* Mg14 Sc1 Zn1 (space group P4/mmm, no. 123): DFT (r2SCAN) unscreened Drude plasma frequency ħω_p 4.17 eV, smallest principal Drude plasma energy ħω_p 3.93 eV, lowest plasmon energy 11.15 eV, LSPR quality factor −ε′/ε″ (λ = 633 nm) 1.9, solar-weighted absorptance of an optically thick sample 16 %, visible transmittance T_vis at a film thickness of 10 nm 22 %
* Fe4 Ni5 (space group I4/mmm, no. 139): DFT (r2SCAN) unscreened Drude plasma frequency ħω_p 6.41 eV, smallest principal Drude plasma energy ħω_p 6.30 eV, lowest plasmon energy 12.19 eV, LSPR quality factor −ε′/ε″ (λ = 633 nm) 0.15, solar-weighted absorptance of an optically thick sample 34 %, visible transmittance T_vis at a film thickness of 10 nm 16 %
* Cu2 Ga3 Hf1 (space group Cmmm, no. 65): DFT (r2SCAN) unscreened Drude plasma frequency ħω_p 5.90 eV, smallest principal Drude plasma energy ħω_p 4.36 eV, lowest plasmon energy 15.19 eV, solar-weighted absorptance of an optically thick sample 39 %, visible transmittance T_vis at a film thickness of 10 nm 20 %, spectral extent of optical hyperbolicity 0.00 eV
* Ca1 Sn4 Sr1 (space group F-43m, no. 216): DFT (r2SCAN) unscreened Drude plasma frequency ħω_p 3.86 eV, lowest plasmon energy 12.25 eV, LSPR quality factor −ε′/ε″ (λ = 633 nm) 1.8, solar-weighted absorptance of an optically thick sample 21 %, visible transmittance T_vis at a film thickness of 10 nm 41 %, average interband ε₂ between 800 and 2500 nm 40
* Al1 Cu1 (space group P6/mmm, no. 191): DFT (r2SCAN) unscreened Drude plasma frequency ħω_p 6.44 eV, smallest principal Drude plasma energy ħω_p 5.82 eV, lowest plasmon energy 15.15 eV, LSPR quality factor −ε′/ε″ (λ = 633 nm) 0.71, solar-weighted absorptance of an optically thick sample 32 %, visible transmittance T_vis at a film thickness of 10 nm 30 %